Crystal & Space group & System & Theory & Remark & net moment change [Bohr magnetons] \\
\hline
cubic ordered Cd$_{0.25}$Zn$_{0.75}$S & P$\bar{4}$3m & neutral point defect $\mathrm{V_{Cd}}$, Cd-rich & r2SCAN & - & 0.0 \\
La2SiO5 & P21/c & neutral Si vacancy, Si-rich & r2SCAN & - & 0.0 \\
Sr2ZnGe2O7 & P-421m & neutral Ge vacancy, Ge-rich & r2SCAN & - & 0.0 \\
tetragonal ordered Sn$_{0.25}$Ge$_{0.5}$Si$_{0.25}$ & I$\bar{4}$2d & neutral point defect $\mathrm{V_{Sn}}$, Sn-rich & r2SCAN & ends as Si on Sn's site beside a vacancy of Si & 0.0 \\
orthorhombic BaFeF$_4$ & Cmc2$_1$ & neutral point defect $\mathrm{V_{F}}$, 4a position, fractional coordinates 0, 0.32, 0.76, fluorine-rich environment & r2SCAN+U & - & 1 \\
Cd2ZnSe2S & Cmc21 & neutral Cd vacancy, Cd-rich & r2SCAN+rVV10 & - & 0.0 \\
monoclinic TiSe$_3$ & P2$_1$/m & neutral point defect $\mathrm{V_{Ti}}$, Ti-rich & r2SCAN+rVV10 & ends as Se on Ti's site beside a vacancy of Se & 0.0 \\
tetragonal La$_2$NiO$_4$ & I4/mmm & neutral point defect $\mathrm{V_{O}}$, Wyckoff position 4c at (0, 0.5, 0), O-rich limit & r2SCAN+U & Another defect let the crystal relax to a form that is 4 meV per atom lower, so the crystal is unstable at 0 K, and these numbers are for the undistorted form & 0.0 \\